Simulation summary

| Formula | Space group | Theory | Density ρ [g/cm³] | E_coh per atom [eV/atom] |
|---|---|---|---|---|
| LaYNb2O8 | No. 5 | r²SCAN | 5.71 | 7.07 |